r²SCAN gives Cu<sub>2</sub>ZnTiSe<sub>4</sub> [I-42m] a unit cell volume of 351.7 Å³ and a number of atoms in the cell of 16.
LDA gives Nb5CN4 [R-3m] a unit cell volume (hexagonal axes, 30 atoms) of 316.0 Å³ and a volume per atom of 10.53 Å³.
LDA gives CaScAu2Ga2 [P-3m1] a unit cell volume of 114.3 Å³ and a number of formula units Z of 1.
r²SCAN predicts that CaAuGaO4 [Pna21] has a unit cell volume (28 atoms) of 354.8 Å³.
HSEsol gives HfHgS6Sc2 [No. 12] a cell volume V (Z = 2) of 489.8 Å³ and a volume per atom of 24.49 Å³.
r2SCAN+U+rVV10 gives Mn<sub>2</sub>(OH)F<sub>3</sub> [Pm] a cell volume V of 78.82 Å³ and a number of formula units Z of 1.
r²SCAN predicts that LiGaAs<sub>2</sub>O<sub>7</sub> [C2] has a conventional cell volume (22 atoms) of 248.6 Å³ and a volume per atom of 11.30 Å³.
MACE-MPA-0 (machine-learned potential) gives Au [I4/mmm] a unit cell volume of 36.44 Å³ and a number of atoms in the cell of 2.
HSE03 predicts that Co<sub>4</sub>ZnGa<sub>3</sub> [R-3m] has a cell volume V (hexagonal axes) of 275.2 Å³, a number of atoms in the cell of 24 and a volume per atom of 11.47 Å³.
PBE predicts that body-centered cubic Li has a cell volume V (2 atoms) of 40.72 Å³.
r²SCAN gives Na<sub>2</sub>Ag<sub>3</sub>Zn [R-3m] a unit cell volume (hexagonal axes) of 358.0 Å³ and a number of formula units Z of 3.
PBEsol predicts that In2AlN2P [P3m1] has a volume of the conventional unit cell (Z = 2) of 200.4 Å³ and a volume per atom of 16.70 Å³.
PBEsol predicts that Ti4Be2ZnB4 [Cmmm] has a unit cell volume of 224.0 Å³ and a number of formula units Z of 2.
PET-OMat-S (machine-learned potential) gives Heusler ZrCo2Sn [Fm-3m] a unit-cell volume (16 atoms) of 249.7 Å³.
r²SCAN predicts that Si<sub>5</sub>C [P3m1] has a conventional cell volume of 100.6 Å³ and a number of atoms in the cell of 6.
PBEsol gives Ba<sub>3</sub>SrSn<sub>2</sub>O<sub>8</sub> [Amm2] a volume of the conventional unit cell of 444.5 Å³, a number of atoms in the cell of 28 and a volume per atom of 15.87 Å³.
MACE-MPA-0+D3(BJ) (machine-learned potential) predicts that K<sub>2</sub>Ca<sub>2</sub>PAs [P4mm] has a cell volume V of 181.6 Å³, a number of atoms in the cell of 6 and a volume per atom of 30.27 Å³.
vdW-DF3-opt2 gives InTi<sub>2</sub>Mo [P4/mmm] a cell volume V of 68.55 Å³ and a number of atoms in the cell of 4.
r2SCAN+rVV10 predicts that K<sub>2</sub>CuCrSe<sub>4</sub> [Fddd] has a unit cell volume (Z = 8) of 1681 Å³.
rVV10 gives C<sub>30</sub>H<sub>12</sub>O<sub>4</sub> [P-1] a unit-cell volume of 874.4 Å³ and a number of formula units Z of 2.
PET-MAD-S 1.6 (machine-learned potential) predicts that WMo<sub>2</sub>Si<sub>6</sub> [C222] has a unit cell volume of 238.7 Å³ and a number of atoms in the cell of 18.
MACE-MPA-0 (machine-learned potential) predicts that LaY<sub>5</sub>Nb<sub>2</sub>O<sub>14</sub> [C2/m] has a unit cell volume of 606.2 Å³, a number of formula units Z of 2 and a volume per atom of 13.78 Å³.
r²SCAN gives GaN [Fm-3c] a conventional cell volume of 3252 Å³ and a number of formula units Z of 96.
r2SCAN+rVV10 gives InN a unit-cell volume of 61.84 Å³ and a number of atoms in the cell of 4.